Computed values

DFT-r2SCAN gives Sn3Bi2Te6 (R-3m) a volume of the conventional unit cell (hexagonal axes) of 1130 Å³ and a number of atoms in the cell of 33.

r2SCAN+U+rVV10 gives Mo2NiO7 (P-1) a volume of the conventional unit cell of 541.2 Å³ and a number of formula units Z of 4.

SevenNet-0 (machine-learned potential) predicts that SrCaAlGa (F-43m) has a volume of the conventional unit cell of 443.0 Å³ and a number of formula units Z of 4.

r2SCAN+U+rVV10 gives Mn4Co3O14 (P42/mnm) a volume of the conventional unit cell of 373.0 Å³, a number of atoms in the cell of 42 and a volume per atom of 8.880 Å³.

DFT-PBE predicts that BeIr5Mg2B2 (P4/mbm) has a volume of the conventional unit cell (20 atoms) of 248.6 Å³.

DFT-PBEsol gives RhRuMnSi (F-43m) a volume of the conventional unit cell of 203.1 Å³ and a number of atoms in the cell of 16.

DFT-PBEsol predicts that SnHgN2 (R3m) has a volume of the conventional unit cell (hexagonal axes, Z = 3) of 195.0 Å³.

PET-OMat-S (machine-learned potential) gives NiAuS2 (C2/c) a volume of the conventional unit cell (16 atoms) of 280.7 Å³.

DFT-PBEsol predicts that zinc-blende beryllium sulfide has a volume of the conventional unit cell (8 atoms) of 113.4 Å³.

PET-MAD-S 1.6 (machine-learned potential) predicts that aluminum oxide (P63/mmc) has a volume of the conventional unit cell (Z = 2) of 90.70 Å³ and a volume per atom of 9.070 Å³.

DFT-r2SCAN gives CuInHfSe3 (Cmcm) a volume of the conventional unit cell of 559.4 Å³ and a number of formula units Z of 4.

DFT-PBE predicts that Al3PdTb2 (Pmna) has a volume of the conventional unit cell of 238.1 Å³ and a number of atoms in the cell of 12.

GFN1-xTB (tight binding) gives MoNbS4 (P2/m) a volume of the conventional unit cell of 102.1 Å³ and a number of formula units Z of 1.

BLYP gives In2Al2PBi3 (P3m1) a volume of the conventional unit cell of 285.4 Å³ and a number of formula units Z of 1.

r2SCAN+U gives Cr3Al3Li4Sb2O16 (Cm) a volume of the conventional unit cell of 544.3 Å³, a number of formula units Z of 2 and a volume per atom of 9.720 Å³.

DFT-r2SCAN gives In4AuPd2Rh (R-3m) a volume of the conventional unit cell (hexagonal axes) of 426.2 Å³ and a number of atoms in the cell of 24.